First-principles data

Task: estimate the r2SCAN meta-GGA result for RhScSe in F4̄3m.
Answer: cell volume (12 atoms) 221.4 Å³

Q: What does r²SCAN+U give for Ni₂BiLaO₆ in R3?
A: The unit-cell volume (hexagonal axes) is 369.3 Å³ and the number of formula units Z is 3.

Task: estimate the r²SCAN+rVV10 result for Cd₂Ge₂SbAs₃ in C2.
Answer: cell volume 422.1 Å³, number of formula units Z 2 and volume per atom 26.38 Å³

Task: estimate the SCAN result for SnCuMg in F4̄3m.
Answer: unit cell volume (12 atoms) 232.0 Å³

Task: estimate the MACE-MPA-0 (machine-learned potential) result for NiCu2Al in R3m.
Answer: unit cell volume (hexagonal axes) 147.9 Å³ and number of formula units Z 3

Task: estimate the DFT-LDA result for VTiCN in R3m.
Answer: cell volume V (hexagonal axes) 107.2 Å³, number of formula units Z 3 and volume per atom 8.934 Å³

Q: What does BEEF-vdW give for VNbGe4 in C2/m?
A: The unit cell volume is 189.5 Å³ and the number of atoms in the cell is 12.

Q: What does MACE-MPA-0+D3(BJ) (machine-learned potential) give for TiSi₃O₈ in Immm?
A: The cell volume V is 204.9 Å³ and the number of atoms in the cell is 24.

Task: estimate the r2SCAN meta-GGA result for Hf4TaBC4 in I4/m.
Answer: volume of the unit cell (Z = 2) 247.8 Å³

Q: What does r2SCAN meta-GGA give for MgCrPt2 in P4/mmm?
A: The unit-cell volume (4 atoms) is 60.64 Å³.

Task: estimate the DFT (PBEsol) result for In3Ga4AlAs8 in Pm.
Answer: unit cell volume 395.8 Å³, number of formula units Z 1 and volume per atom 24.74 Å³

Q: What does r²SCAN+D4 give for Li2C2N8·2H2O in P-1?
A: The cell volume is 178.0 Å³, the number of atoms in the cell is 18 and the volume per atom is 9.890 Å³.